- trigonal Ta₁₂C₇ (tantalum carbide) [P31m, #157]: r2SCAN unit cell volume (19 atoms) 252.9 Å³, volume per atom 13.31 Å³
- triclinic Sr₂TaP₂ (strontium tantalum phosphide) [P1̄, #2]: r2SCAN unit cell volume (Z = 15) 2284 Å³
- Ti3Ag [Pm-3m]: EAM (force field) unit cell volume (Z = 1) 71.96 Å³
- Rb3Ag3Sb2 [R-3m]: r2SCAN+D3(BJ) unit cell volume (hexagonal axes, 24 atoms) 787.4 Å³
- monoclinic In₃Sc₂N₅ (indium scandium nitride) [C2/m, #12]: PBEsol unit cell volume 240.9 Å³, number of formula units Z 2
- B2 TiRh [Pm3̄m, #221]: TM unit cell volume 29.47 Å³, number of formula units Z 1
- CaCd2V2O7 [Cmc21]: PBE+U unit cell volume (48 atoms) 571.7 Å³, volume per atom 11.91 Å³
- orthorhombic ZrHfCo₄SiGe₃ [Amm2, #38]: WC unit cell volume 280.9 Å³, number of formula units Z 2, volume per atom 14.04 Å³
- cubic strontium hexaboride [Pm3̄m, #221]: PBEsol unit cell volume (7 atoms) 72.67 Å³
- tetragonal TaIrNi₂ intermetallic [P4/mmm, #123]: BLYP unit cell volume 55.69 Å³, number of atoms in the cell 4, volume per atom 13.92 Å³
- SnGe2O6 [C2/c]: r2SCAN unit cell volume 478.4 Å³, number of atoms in the cell 36
- FeSb8(BF4)7F36 [Pm]: r2SCAN+rVV10 unit cell volume 1022 Å³, number of atoms in the cell 80
- tetragonal Ge₂SnMgO₄ [P4mm, #99]: rVV10 unit cell volume 129.0 Å³, number of formula units Z 1, volume per atom 16.13 Å³
- rhombohedral Ni₁₆Si₇PoO₃₂ [R3m, #160]: r2SCAN+U unit cell volume (hexagonal axes, 168 atoms) 1645 Å³
- triclinic Nb₃Ti₈SbO₂₆ [P1, #1]: r2SCAN unit cell volume 416.5 Å³, number of atoms in the cell 38, volume per atom 10.96 Å³
- rock-salt vanadium nitride [Fm3̄m, #225]: PBE unit cell volume (8 atoms) 69.83 Å³